First-principles data

At the r2SCAN meta-GGA level, CeSc4Al5 (R-3m) shows a magnetic moment of 0.00 μB per formula unit. According to r2SCAN meta-GGA, RhMnAs (P4/nmm, tetragonal) has a magnetic moment of 3.56 μB/formula unit. At the r2SCAN+rVV10 level, Ge₃F₈ (P2₁/c, monoclinic) shows a total spin moment per formula unit of 0.00 μB. At the r2SCAN meta-GGA level, Ni7Hg (Fm-3m) (remark: another spin order may be lower) shows a total magnetic moment of 4.43 μB/formula unit. According to r2SCAN+rVV10, GaCsS₃ (P2₁/c, monoclinic) has a net magnetic moment of 0.00 μB/formula unit. At the HSE06 hybrid DFT level, CoLi₂O₃ (C2/m, monoclinic) shows a net magnetic moment of 0.00 μB per formula unit. According to r2SCAN meta-GGA, Ga₄V₂Mg (I4/mmm, tetragonal) has a magnetic moment per formula unit of 0.00 μB. According to LDA (VWN), Al₂Pt₃Co (P4mm, tetragonal) (remark: doubtful) has a magnetic moment of 0.42 μB per formula unit. According to r2SCAN+rVV10, PuH2I3 (P-1) has a net moment per formula unit of 5.00 μB. According to vdW-DF3-opt2, SnGeO₂ (Pc, monoclinic) has a magnetic moment of 0.00 μB/formula unit. According to DFT-LDA, NiCo₂VSi₂ (Pmc2₁, orthorhombic) (remark: another spin order may be lower) has a magnetic moment of 1.84 μB/formula unit. According to r2SCAN meta-GGA, Mg3P2 (P-3m1) has a magnetic moment per formula unit of 0.00 μB. According to r2SCAN meta-GGA, Zn₂PrP₂ (P3̄m1, trigonal) (remark: 4f moments left out) has a net magnetic moment of 0.00 μB per formula unit. According to r2SCAN+rVV10, AgTlSe (Pnma, orthorhombic) has a net moment of 0.00 μB/formula unit. At the r2SCAN meta-GGA level, AuYSi (P6₃/mmc, hexagonal) shows a total spin moment per formula unit of 0.00 μB. According to r2SCAN meta-GGA, Mo₃TiC₄ (P6̄m2, hexagonal) (remark: another spin order may be lower) has a total spin moment per formula unit of 1.04 μB. At the r2SCAN+U level, Cs2LiCeBr6 (Fm-3m) (remark: the magnetic order is undecided) shows a total magnetic moment per formula unit of 1.0 μB. At the r2SCAN meta-GGA level, Ti3Te (Pm-3m) shows a net moment per formula unit of 0.00 μB. According to r2SCAN meta-GGA, GaScMgO₄ (R3m, rhombohedral) has a magnetic moment of 0.00 μB/formula unit. At the r2SCAN+rVV10 level, GeSe₂ (Pna2₁, orthorhombic) shows a net magnetic moment of 0.00 μB/formula unit. According to r2SCAN meta-GGA, Zr5Al6C9 (R-3m) has a magnetic moment of 0.00 μB per formula unit. At the PBEsol+SOC level, Fe5Ni2 (C2/m) shows a magnetic moment per formula unit of 13.75 μB. At the vdW-DF-C09 level, NiPd₂ (I4/mmm, tetragonal) shows a magnetic moment of 1.44 μB per formula unit. At the LDA+U level, CuEu₂H₆ (P3̄m1, trigonal) (remark: another spin order may be lower) shows a magnetic moment of 13.78 μB/formula unit.